Computed values

| compound | space group | method | Ag2SnS2Se–Cu2SnS2Se mixing energy (Cmc21 endmembers as reference) [meV per atom] |
|---|---|---|---|
| monoclinic CuAgSnS2Se | P21 | GGA-PBEsol | -1.349 |